Au2Cu2O3 [#141]
functional: PBEsol
remark: doubtful
unit cell volume: 367.5 Å³
number of atoms in the cell: 28
volume per atom: 13.13 Å³

CsMgBr3 [P63/mmc]
functional: PBEsol+D3(BJ)
conventional cell volume: 300.3 Å³
number of atoms in the cell: 10

Cs2PaCl2F4 [#12]
functional: r2SCAN+rVV10
unit cell volume (Z = 2): 459.0 Å³

TaWMo2 [P4/mmm]
functional: PET-MAD-S 1.6 (machine-learned potential)
cell volume (4 atoms): 65.22 Å³

TaNb2Au6In3 [Cmmm]
functional: HSE06
conventional cell volume: 441.9 Å³
number of formula units Z: 2
volume per atom: 18.41 Å³

BaAuF [Pnma]
functional: r2SCAN
cell volume: 286.3 Å³
number of formula units Z: 4

Pd3Sn [#225]
functional: PBEsol
conventional cell volume: 252.0 Å³
number of formula units Z: 4

Rb2BaPu3O12 [#2]
functional: r2SCAN+U
unit cell volume (Z = 1): 319.5 Å³

AuCdGaTe3 [Cm]
functional: r2SCAN
cell volume V: 382.1 Å³
number of formula units Z: 2

Pb2Si2CGe3 [#35]
functional: LDA
unit cell volume: 357.5 Å³
number of atoms in the cell: 16

SrY2Ni4Ga2 [#12]
functional: r2SCAN+rVV10
unit-cell volume (18 atoms): 329.8 Å³
volume per atom: 18.32 Å³

Ra3Sr3S2O4 [#2]
functional: r2SCAN
unit cell volume (12 atoms): 293.5 Å³
volume per atom: 24.46 Å³

Pt2Al [#225]
functional: r2SCAN+rVV10
unit cell volume (Z = 4): 190.7 Å³
volume per atom: 15.89 Å³

Fe2CuPdN [#123]
functional: SevenNet-l3i5 (machine-learned potential)
cell volume: 57.49 Å³
number of formula units Z: 1

Ir2NiCuAl4 [#38]
functional: HSE06
unit cell volume (Z = 2): 207.4 Å³

CaMgZr2N4 [#166]
functional: PBEsol
unit-cell volume (hexagonal axes): 291.4 Å³
number of atoms in the cell: 24

Sm2(O2)3 [#167]
functional: r2SCAN
volume of the unit cell (hexagonal axes): 597.1 Å³
number of atoms in the cell: 48

ZrRhSi [#189]
functional: PBEsol
cell volume: 140.8 Å³
number of formula units Z: 3

half-Heusler ScAuSn [F-43m]
functional: PBEsol
unit cell volume: 264.6 Å³
number of atoms in the cell: 12

CdTcO4 [#15]
functional: r2SCAN
volume of the unit cell: 294.0 Å³
number of atoms in the cell: 24

Sc10In3Te3 [#189]
functional: r2SCAN
unit-cell volume (Z = 1): 370.6 Å³

Mg2CdBN3 [P63/mmc]
functional: PBEsol
cell volume V (Z = 2): 191.2 Å³

Ti3MoAl2 [#164]
functional: r2SCAN+rVV10
cell volume (Z = 1): 95.03 Å³
volume per atom: 15.84 Å³

Zr2Co [I4/mcm]
functional: r2SCAN
unit-cell volume: 220.4 Å³
number of atoms in the cell: 12